r²SCAN+U run on cubic perovskite AgNiF3 in Pm-3m, cubic finished: cell volume V (5 atoms) = 61.55 Å³
HSE run on ScCdGaAl in Pmmm finished: cell volume V = 74.33 Å³, number of atoms in the cell = 4
HSE run on Sc6Li2CdGa3 in Immm finished: cell volume V = 469.7 Å³, number of atoms in the cell = 24, volume per atom = 19.57 Å³
GGA-PBEsol run on magnesium lead tin sulfide (MgPb3Sn2S6) in P3m1, trigonal finished: cell volume V = 284.0 Å³, number of atoms in the cell = 12
PET-MAD-S 1.6 (machine-learned potential) run on CsN2 in I4/mmm finished: cell volume V (Z = 2) = 154.3 Å³
SevenNet-0 (machine-learned potential) run on Re2CoSn3 in Cmmm finished: cell volume V (12 atoms) = 239.4 Å³
rev-vdW-DF2 run on 1T-TiS2 in P-3m1 finished: cell volume V (3 atoms) = 55.98 Å³
r²SCAN run on ordered AgIn0.5Ga0.5Se2 in I-4, tetragonal finished: cell volume V = 423.3 Å³, number of atoms in the cell = 16
r²SCAN run on hafnium indium nitride (Hf3InN) in Pm-3m, cubic finished: cell volume V = 88.00 Å³, number of atoms in the cell = 5, volume per atom = 17.60 Å³
PET-OMat-S (machine-learned potential) run on SnGe6Si in P3m1 finished: cell volume V = 199.3 Å³, number of atoms in the cell = 8, volume per atom = 24.92 Å³
PET-OMAD-S (machine-learned potential) run on Ga7P6Sb in Cm, monoclinic finished: cell volume V = 590.6 Å³, number of atoms in the cell = 28
GGA-PBE run on alpha-Al finished: cell volume V = 65.96 Å³, number of atoms in the cell = 4
GGA-PBEsol run on InGa3N3As in P3m1, trigonal finished: cell volume V = 118.9 Å³, number of atoms in the cell = 8
GGA-PBEsol run on ordered Sc0.75In0.25N in Pm-3m, cubic finished: cell volume V (8 atoms) = 92.28 Å³, volume per atom = 11.54 Å³
r²SCAN run on AlSbO4 in Cmm2, orthorhombic finished: cell volume V (132 atoms) = 1350 Å³
r²SCAN run on Sc18Co8Ga4GeSi in P4/mmm, tetragonal finished: cell volume V = 570.9 Å³, number of formula units Z = 1, volume per atom = 17.84 Å³